BiTeSe4 [P2/m]
functional: r2SCAN+rVV10
exfoliation energy: 22.5 meV/Å²
exfoliation energy without the dispersion term: 7.54 meV/Å²

Sn2Sb2Te5 [P-3m1]
functional: vdW-DF-cx
exfoliation energy: 25.7 meV/Å²